Simulation summary

Formula; Space group; Functional; Remark; Result
Be2MgTe5Zn2; R3m; r²SCAN; -; cell volume (hexagonal axes, Z = 3) 814.6 Å³
SSeW; Cm; PBE+D3(BJ); -; "unit-cell volume 447.3 Å³; number of atoms in the cell 24"
Mo6NbTaTi4; Cm; r²SCAN; -; unit cell volume (24 atoms) 388.2 Å³
Ag2AlInSc2; Pm; HISS; -; unit cell volume (6 atoms) 120.1 Å³
F2PdSe2; P-1; rev-vdW-DF2; -; "conventional cell volume 192.2 Å³; number of atoms in the cell 10"
AuCsPt2; C2/m; r²SCAN; -; "unit-cell volume 696.0 Å³; number of formula units Z 6; volume per atom 29.00 Å³"
Al2AsIn2PSb2; Fmm2; GGA-PBEsol; -; "cell volume 885.1 Å³; number of atoms in the cell 32"
B2GdRh6Sn; Fm-3m; r²SCAN; -; "cell volume V 572.0 Å³; number of formula units Z 4"
GaIrSc; P-6m2; r²SCAN; -; "cell volume V 50.09 Å³; number of atoms in the cell 3"
CuHf3; Pm-3m; r²SCAN; doubtful; "conventional cell volume 76.60 Å³; number of atoms in the cell 4"
IrO6Pb2; P42/mnm; r²SCAN; -; "volume of the unit cell 236.3 Å³; number of atoms in the cell 18"
CuRu4; P-3m1; r²SCAN; -; "cell volume (Z = 2) 132.4 Å³; volume per atom 13.24 Å³"
Ag2Ni3O8Sb; R-3m; GGA-PBEsol; -; unit cell volume (hexagonal axes, 42 atoms) 474.8 Å³
Nb4CN3; P-3m1; GGA-PBE; -; conventional cell volume (8 atoms) 87.40 Å³
Lu2Be2SiO7; P-421m; r2SCAN+rVV10; -; "volume of the conventional unit cell 241.9 Å³; number of formula units Z 2"
KNaO3Te; P3; GGA-PBEsol; -; "conventional cell volume (12 atoms) 207.2 Å³; volume per atom 17.27 Å³"